Calculated properties

- P-3m1 Co2AlSi2(01-11)/Fm-3m NaBr(100) interface: r²SCAN+rVV10 with HSE06 band edges (remark: this method failed a lab check: a barrier's change between two metals on one substrate) n-type SBH 2.54 eV, p-type SBH 2.80 eV
- monolayer WSi2N4 on Ag(111): r²SCAN+rVV10 with HSE06 band edges (remark: this method failed a lab check: a barrier's change between two contacts, against spectra) n-type SBH 0.591 eV, p-type SBH 2.10 eV
- Fm-3m Pt(110)/F-43m BeS(110) interface: r²SCAN+rVV10 with HSE06 band edges (remark: this method failed a lab check: a barrier's change between two metals on one substrate) n-type SBH 2.12 eV, p-type SBH 1.96 eV
- BP(110) covered by TiNi2Ga: r²SCAN with HSE06 band edges (remark: this method failed its lab check) n-type SBH 1.35 eV, p-type SBH 0.60 eV
- Cmcm SrSn(010)/Fm-3m CaF2(111) interface: r²SCAN+rVV10 with HSE06 band edges (remark: this method failed a lab check: a barrier's change between two metals on one substrate) n-type SBH 1.53 eV, p-type SBH 7.96 eV
- Ge(110) covered by Pb: r²SCAN with HSE06 band edges n-type SBH 0.692 eV, p-type SBH -0.0392 eV [experiment: Pb on Ge: Schottky barrier for electrons 0.38 eV (300 K)]
- Pm-3m RuAl(110)/C2/m As2Te3(001) interface: r²SCAN+rVV10 with HSE06 band edges (remark: this method failed a lab check: a barrier's change between two metals on one substrate) n-type SBH -0.0268 eV, p-type SBH 0.692 eV
- Nb(110) on Zr-ended SrZrO3(101) (orthorhombic perovskite structure): r²SCAN+rVV10 with HSE06 band edges n-type SBH 1.38 eV
- B in place of Si at the interface of TaSi2(10-10) on Si(001), 1.12×10¹⁴ per cm²: HSE06 (remark: a nearly equal site gives another shift; this method puts another site lower; an idealized interface; the same calculation in r2SCAN failed its lab check) barrier height for electrons (Φ_B,n) 0.84 eV, barrier height for hole injection from the contact 0.31 eV
- 3C-SiC(110) covered by VIr: r²SCAN with HSE06 band edges (remark: this method failed its lab check) n-type SBH 0.61 eV, p-type SBH 1.61 eV
- ZnO(10-10) covered by ScAu: r²SCAN with HSE06 band edges (remark: this method failed its lab check) n-type SBH -0.18 eV, p-type SBH 2.68 eV
- I4/mcm Zr2Ni(101)/P63mc AlN(10-10) interface: r²SCAN+rVV10 with HSE06 band edges (remark: this method failed a lab check: a barrier's change between two metals on one substrate) n-type SBH 2.23 eV, p-type SBH 3.41 eV